With DFT-r2SCAN, we obtain for orthorhombic Hf<sub>6</sub>ZrNb intermetallic (Amm2) an interband ε2 (0.5 eV) of 86, an interband ε2 (0.75 eV) of 65, an interband ε2 (1 eV) of 47, an interband ε2 (1.25 eV) of 39, an interband ε2 (1.5 eV) of 34 and an interband ε2 (2 eV) of 22.